Calculated properties

Compound & Space group & Theory & Result \\
\hline
ScCdPd$_{4}$ & F$\bar{4}$3m, #216 & mBEEF & unit cell volume (Z = 4) 404.0 Å³ \\
InSc4N5 & R-3m & GGA-PBEsol & unit cell volume (hexagonal axes) 342.5 Å³; number of formula units Z 3 \\
KCaBr3 & Cmcm & GGA-PBEsol & unit cell volume 627.0 Å³; number of atoms in the cell 20 \\
In$_{3}$Al$_{3}$N$_{2}$As$_{4}$ & P3m1, #156 & MACE-MPA-0 (machine-learned potential) & unit cell volume 259.4 Å³; number of atoms in the cell 12; volume per atom 21.61 Å³ \\
ordered Cd$_{0.5}$Zn$_{0.5}$Te & P3m1, #156 & PBEsol+D3(BJ) & unit cell volume 119.4 Å³; number of atoms in the cell 4 \\
PbSn$_{2}$ZnS$_{4}$ & P4mm, #99 & PET-MAD-S 1.6 (machine-learned potential) & unit cell volume (8 atoms) 189.9 Å³ \\
NaRbLa$_{2}$O$_{4}$ & P$\bar{6}$m2, #187 & r²SCAN & unit cell volume 145.0 Å³; number of atoms in the cell 8 \\
Y$_{4}$Ni$_{3}$RuGa & Cm, #8 & MACE-MPA-0 (machine-learned potential) & unit cell volume (Z = 2) 360.4 Å³; volume per atom 20.02 Å³ \\
ZrV$_{3}$O$_{6}$ & R$\bar{3}$, #148 & GGA-PBEsol & unit cell volume (hexagonal axes) 710.3 Å³; number of atoms in the cell 60; volume per atom 11.84 Å³ \\
W$_{4}$Ni$_{3}$ & P6/mmm, #191 & EAM (force field) & unit cell volume 99.67 Å³; number of formula units Z 1; volume per atom 14.24 Å³ \\
WSnO$_{4}$ & Cmmm, #65 & HSE & unit cell volume (12 atoms) 139.9 Å³; volume per atom 11.66 Å³ \\
DyIr2AlSi & No. 129 & GGA-PBE & unit cell volume 173.2 Å³; number of atoms in the cell 10 \\
Y3ZrRh4 & P4/mmm & GGA-PBEsol & unit cell volume (8 atoms) 151.0 Å³ \\
Zr$_{8}$Au$_{2}$GaPd & P422, #89 & GGA-PBEsol & unit cell volume (Z = 1) 241.3 Å³ \\
LaRhH6 & R-3m & r²SCAN & unit cell volume (hexagonal axes) 221.7 Å³; number of atoms in the cell 24 \\
Ta$_{4}$CN$_{3}$ & Fdd2, #43 & r²SCAN & unit cell volume (Z = 8) 698.9 Å³; volume per atom 10.92 Å³ \\
Ca$_{3}$Sn$_{2}$As$_{2}$Se$_{2}$ & R$\bar{3}$m, #166 & r²SCAN+rVV10 & unit cell volume (hexagonal axes, Z = 6) 1426 Å³; volume per atom 26.40 Å³ \\
CuHgO$_{2}$ & P3m1, #156 & RPBE & unit cell volume 61.15 Å³; number of atoms in the cell 4 \\
Cs$_{2}$PbB$_{6}$O$_{12}$ & R$\bar{3}$, #148 & r²SCAN+rVV10 & unit cell volume (hexagonal axes, 63 atoms) 846.1 Å³; volume per atom 13.43 Å³ \\
GeSi$_{5}$ & Imm2, #44 & GGA-PBE & unit cell volume (Z = 2) 252.2 Å³ \\
Ga$_{2}$Al$_{3}$ & P4/mmm, #123 & r²SCAN & unit cell volume 84.75 Å³; number of formula units Z 1 \\
Li$_{2}$CoCl$_{4}$ & P2/m, #10 & r²SCAN+U & unit cell volume (Z = 1) 133.6 Å³ \\
NbPt$_{6}$Ga & P4/mmm, #123 & r²SCAN & unit cell volume (8 atoms) 122.7 Å³ \\
SrRe$_{2}$P$_{2}$ & I4/mmm, #139 & GGA-PBE & unit cell volume (Z = 2) 192.4 Å³ \\
TiW$_{2}$CN$_{2}$ & P$\bar{6}$m2, #187 & SevenNet-0 (machine-learned potential) & unit cell volume (6 atoms) 61.97 Å³; volume per atom 10.33 Å³ \\
half-Heusler ScPtSb & F$\bar{4}$3m, #216 & GGA-PBEsol & unit cell volume (Z = 4) 251.5 Å³ \\
Au$_{3}$CoSn$_{3}$ & R$\bar{3}$, #148 & HSE & unit cell volume (hexagonal axes, 42 atoms) 875.0 Å³ \\
hcp Au & - & DFT-LDA & unit cell volume 33.36 Å³; number of atoms in the cell 2; volume per atom 16.68 Å³ \\
P$_{4}$O$_{2}$S$_{2}$TeSe & Cm, #8 & r²SCAN+D3(BJ) & unit cell volume 384.6 Å³; number of atoms in the cell 20 \\
Al$_{2}$S$_{2}$Te & I4$_{1}$md, #109 & r²SCAN+D4 & unit cell volume (20 atoms) 504.9 Å³ \\
Li2Zn3 & P-3m1 & SOGGA & unit cell volume 75.55 Å³; number of atoms in the cell 5 \\
BiSb$_{3}$Se$_{3}$Te$_{3}$ & Cm, #8 & PBE+D3(BJ) & unit cell volume 593.7 Å³; number of formula units Z 2 \\